Calculated properties

[DFT (PBEsol)] Cr₅Al (Cmmm) (remark: doubtful; other calculations of this phase find no net moment): net magnetic moment = 2.46 μB per formula unit
[r2SCAN meta-GGA] body-centered cubic trisilver phosphate: magnetic moment per formula unit = 0.00 μB
[r2SCAN meta-GGA] Mg₂Mo₃O₈ (R3m): magnetic moment = 0.00 μB/formula unit
[r2SCAN meta-GGA] NaInSb₄ (Pnma): total spin moment = 0.00 μB per formula unit
[r2SCAN meta-GGA] ThRu₂B₂ (Fddd): magnetic moment per formula unit = 0.00 μB
[r2SCAN+rVV10] BaNiO3-type barium zirconium selenide: net moment = 0.00 μB/formula unit
[DFT (PBEsol)] rutile-type vanadium difluoride (remark: other calculations of this phase find no net moment): M_tot per f.u. = 3.0 μB
[r2SCAN meta-GGA] Eu₃Cu₂Se₄ (C2/m) (remark: the magnetic order is undecided): magnetic moment per formula unit = 21.00 μB
[r2SCAN+rVV10] Cs3Na3Sb2 (P-4m2): net magnetic moment = 0.00 μB per formula unit
[r2SCAN meta-GGA] RbNaAu (Pnma): net magnetic moment = 0.00 μB per formula unit
[r2SCAN+rVV10] HgIn₃ (P6₃/mmc): net moment = 0.00 μB/formula unit
[r2SCAN meta-GGA] Rh₃InH (Pm-3m): magnetic moment = 0.00 μB/formula unit
[DFT (PBEsol)] Ir₄Co₈NiPt (C2) (remark: doubtful: it relaxed to a cell whose proportions differ from the given one's by over 8%; another spin order may be lower): net moment per formula unit = 10.34 μB
[r2SCAN meta-GGA] ZrMn2Ni9 (P4/mmm): total spin moment = 11.23 μB/formula unit
[DFT (PBE)] C1b NiMnSb: magnetic moment = 4.00 μB/formula unit
[r2SCAN meta-GGA] Ba₂MoSnAs₄ (P2₁/c): magnetic moment per formula unit = 0.00 μB
[r2SCAN+rVV10] Li₂MgSiS₄ (Pc): magnetic moment = 0.00 μB per formula unit
[r2SCAN meta-GGA] Li₃SiB₂C₂ (P3m1): total magnetic moment per formula unit = 0.00 μB
[r2SCAN meta-GGA] ilmenite sodium metaniobate: net moment = 0.00 μB/formula unit
[r2SCAN+D3(BJ)] NbMo₂Se₄Te₂ (P-6m2) (remark: doubtful; another spin order may be lower): magnetic moment = 0.89 μB per formula unit
[r2SCAN+U] KWO(P₂O₇) (P2₁/c): total magnetic moment = 1.00 μB/formula unit
[LAK] Pb₂MnHgO₄ (P4/mmm): magnetic moment = 0.00 μB per formula unit
[r2SCAN meta-GGA] BaPbO₂ (Cc): net magnetic moment = 0.00 μB per formula unit
[r2SCAN+rVV10] RuAu₃P₃ (Pm) (remark: the magnetic order is undecided): total magnetic moment = 0.00 μB per formula unit
[r2SCAN+rVV10] PbCN2 (Pnma): magnetic moment per formula unit = 0.00 μB
[r2SCAN+rVV10] Ca₅HO₄ (I4/m): total magnetic moment = 0.00 μB per formula unit
[r2SCANh] Cs2CuHCl6 (I4/mmm): M_tot per f.u. = 0.00 μB
[r2SCAN+rVV10] L21 Co₂MnTi (remark: doubtful): magnetic moment = 5.01 μB per formula unit
[HSE06 hybrid DFT] chalcopyrite BeSnAs₂ (I-42d): magnetic moment per formula unit = 0.00 μB
[r2SCAN-L] β-Ti3Au (Pm-3n): total magnetic moment = 0.00 μB/formula unit
[r2SCAN meta-GGA] MnCo2H3 (Cmmm): M_tot per f.u. = 6.04 μB
[SOGGA] MnRh₂Al₃ (P4/mmm): net magnetic moment = 1.64 μB/formula unit